Calculated properties

r2SCAN predicts that Ca12MgZn5 (Immm, #71) has an E above hull of 15 meV/atom, a cohesive energy of 2.03 eV/atom, a total DOS at the Fermi energy of 0.98 per eV per atom, a bare Sommerfeld coefficient of 41.6 mJ/(mol K²) and a calculated density of 2.39 g/cc.
r2SCAN gives HfZrCuSi4 (Cmcm) an E above hull of 7 meV/atom, a cohesive energy of 5.50 eV/atom, a total DOS at the Fermi energy of 0.25 per eV per atom, a bare Sommerfeld coefficient of 4.20 mJ/(mol K²), a calculated density of 6.71 g/cc and an energy of formation including the spin-orbit interaction of -0.558 eV/atom.
r2SCAN gives TiPd5In2 (I4/mmm, #139) an E above hull of 56 meV/atom, a cohesive energy of 4.31 eV/atom, a total DOS at the Fermi energy of 0.26 per eV per atom, a bare Sommerfeld coefficient of 4.88 mJ/(mol K²) and a calculated density of 10.46 g/cc.
r2SCAN predicts that MgSc2S3 (Pnma, #62) has an E above hull of 67 meV/atom, a cohesive energy of 5.01 eV/atom, a total DOS at the Fermi energy of 0.36 per eV per atom, a bare Sommerfeld coefficient of 5.10 mJ/(mol K²) and a calculated density of 3.29 g/cc.